Within DFT-r2SCAN, InMn4CuSe8 in F-43m, cubic is found to have a convex hull distance ΔE_hull of 21 meV atom⁻¹, an atomization energy per atom of 3.52 eV atom⁻¹, a DOS at the Fermi level of 0.38 per eV per atom, an unenhanced Sommerfeld coefficient γ of 12.7 mJ/(mol K²) and a D_calc of 5.50 g/cm3.

Within DFT-r2SCAN, Au5Pd6As in Immm, orthorhombic is found to have a convex hull distance ΔE_hull of 3 meV atom⁻¹, an atomization energy per atom of 3.91 eV atom⁻¹, a DOS at the Fermi level of 0.28 per eV per atom, an unenhanced Sommerfeld coefficient γ of 7.9 mJ/(mol K²), a D_calc of 14.55 g/cm3 and a formation energy with SOC of -0.192 eV atom⁻¹.

Within DFT-r2SCAN, MnIn2Cr2S6 in C2/m is found to have a convex hull distance ΔE_hull of 120 meV atom⁻¹, an atomization energy per atom of 3.82 eV atom⁻¹, a DOS at the Fermi level of 0.11 per eV per atom, an unenhanced Sommerfeld coefficient γ of 2.8 mJ/(mol K²) and a D_calc of 4.50 g/cm3.

Ga4Ir3 in R-3m, rhombohedral was studied in DFT-r2SCAN, where its convex hull distance ΔE_hull equals 42 meV atom⁻¹, its atomization energy per atom equals 5.12 eV atom⁻¹, its DOS at the Fermi level equals 0.44 per eV per atom, its unenhanced Sommerfeld coefficient γ equals 7.28 mJ/(mol K²), its D_calc equals 13.45 g/cm3 and its formation energy with SOC equals -0.422 eV atom⁻¹.

Within DFT-r2SCAN, Mg13Ag3 in P-6m2 is found to have a convex hull distance ΔE_hull of 29 meV atom⁻¹, an atomization energy per atom of 2.00 eV atom⁻¹, a DOS at the Fermi level of 0.29 per eV per atom, an unenhanced Sommerfeld coefficient γ of 10.7 mJ/(mol K²) and a D_calc of 3.25 g/cm3.

Within DFT-r2SCAN, Al5PtPdBa in Imm2, orthorhombic is found to have a convex hull distance ΔE_hull of 1 meV atom⁻¹, an atomization energy per atom of 4.47 eV atom⁻¹, a DOS at the Fermi level of 0.28 per eV per atom, an unenhanced Sommerfeld coefficient γ of 5.28 mJ/(mol K²), a D_calc of 5.98 g/cm3 and a formation energy with SOC of -0.747 eV atom⁻¹.

Within DFT-r2SCAN, NiZnGa4 in I4/mcm is found to have a convex hull distance ΔE_hull of 34 meV atom⁻¹, an atomization energy per atom of 3.07 eV atom⁻¹, a DOS at the Fermi level of 0.32 per eV per atom, an unenhanced Sommerfeld coefficient γ of 4.56 mJ/(mol K²) and a D_calc of 7.31 g/cm3.

Ga6AgCa2 in C2/m, monoclinic was studied in DFT-r2SCAN, where its convex hull distance ΔE_hull equals 88 meV atom⁻¹, its atomization energy per atom equals 3.03 eV atom⁻¹, its DOS at the Fermi level equals 0.27 per eV per atom, its unenhanced Sommerfeld coefficient γ equals 5.76 mJ/(mol K²) and its D_calc equals 5.62 g/cm3.

Pt9Hf2Sb in P4/mmm, tetragonal was studied in DFT-r2SCAN, where its convex hull distance ΔE_hull equals 45 meV atom⁻¹, its atomization energy per atom equals 6.35 eV atom⁻¹, its DOS at the Fermi level equals 0.28 per eV per atom, its unenhanced Sommerfeld coefficient γ equals 8.0 mJ/(mol K²), its D_calc equals 18.97 g/cm3 and its formation energy with SOC equals -0.780 eV atom⁻¹.

Within DFT-r2SCAN, PtRhV2H in P4/mmm, tetragonal is found to have a convex hull distance ΔE_hull of 12 meV atom⁻¹, an atomization energy per atom of 5.03 eV atom⁻¹, a DOS at the Fermi level of 0.49 per eV per atom, an unenhanced Sommerfeld coefficient γ of 5.75 mJ/(mol K²), a D_calc of 11.64 g/cm3 and a formation energy with SOC of -0.472 eV atom⁻¹.

Pr3Rh4Pb13 in Pm-3n was studied in DFT-r2SCAN (remark: 4f levels left out), where its convex hull distance ΔE_hull equals 0.0 meV atom⁻¹, its DOS at the Fermi level equals 0.36 per eV per atom, its unenhanced Sommerfeld coefficient γ equals 17.0 mJ/(mol K²), its D_calc equals 11.42 g/cm3 and its formation energy with SOC equals -0.390 eV atom⁻¹.

Within DFT-r2SCAN, Ag6Pd2Mg in C2/m, monoclinic is found to have a convex hull distance ΔE_hull of 35 meV atom⁻¹, an atomization energy per atom of 3.18 eV atom⁻¹, a DOS at the Fermi level of 0.27 per eV per atom, an unenhanced Sommerfeld coefficient γ of 5.67 mJ/(mol K²) and a D_calc of 9.80 g/cm3.